Calculated properties

- triclinic scandium iridium molybdenum oxide (Sc17Ir6MoO36) (space group P1, no. 1): HSE06 hybrid DFT theoretical band gap 2.91 eV
- trigonal Al4In2P3Sb3 (space group P3m1, no. 156), -1% biaxial strain parallel to (11-20): B1WC theoretical band gap 0.37 eV
- antifluorite Mg2Ge: GGA-PBEsol (remark: doubtful: the gap is so narrow that the bands may be crossed or inverted) theoretical band gap 0.08 eV [experiment: band gap = 0.54 eV (antifluorite, 298 K)]
- rhombohedral Sc-Pd compound Sc4Pd3 (space group R-3m, no. 166): AM05 theoretical band gap 0.00 eV